DFT results

Q: What does HSE06 give for SnMnTl2Te4(100) surface [I-42m] (thickness t = 8.4 Å) (remark: not the ground state)?
A: The theoretical bandgap is 1.42 eV.

Task: estimate the HSE06 result for Ag2GeTeS2 [Imm2].
Answer: theoretical bandgap 0.98 eV